Calculations on Li on Ca's site in CaGa2O4 (P21/c) (site 4e at 0.46 0.24 0.15, in the growth that favours it most) with r²SCAN with HSE06 band edges yield a formation energy (E_F = E_g/2) of 1.61 eV. With r²SCAN+rVV10, we obtain for C18H16CuNa2O16 (P-1) a μ_0M_s of 0.024 T. With r²SCAN+rVV10, we obtain for CmPS3 (R-3c) a theoretical density of 6.33 g/cm3, a ΔE vs. competing phases of 327 meV atom⁻¹, a cohesion energy of 4.37 eV atom⁻¹ and a total density of states (TDOS) at E_F of 0.01 per eV per atom. With r²SCAN+U+rVV10, we obtain for MnFe2Cl8 (C2/m) a G-modulus of 6 GPa and a tensile modulus of 16 GPa.